DFT results

crystal & symmetry & case & theory & result \\
\hline
Ba3Ru2O9 & R-3c & - & r2SCAN & ρ 6.26 g/cm³ \\
orthorhombic BaB2Se4 & Cccm, #66 & boron vacancy defect (VB) & r2SCAN+rVV10 with HSE06 band edges & (+1/+2) level relative to the valence band maximum 0.17 eV; (+1/+2) level's depth below the conduction band minimum 2.37 eV; (0/+1) level relative to the valence band maximum 0.79 eV; (0/+1) level's depth below the conduction band minimum 1.75 eV; (-1/0) level relative to the valence band maximum 1.07 eV; (-1/0) level's depth below the conduction band minimum 1.47 eV \\
RuO2(110) deposited on cubic CuI(110) & - & - & r2SCAN+rVV10 & minimum atom–atom distance between film and substrate 1.90 Å; interface dipole 0.830 eV \\
orthorhombic Ag2CrGaF8 & Cmmm, #65 & - & PBEsol & magnetization M 0.25 Bohr magnetons per atom \\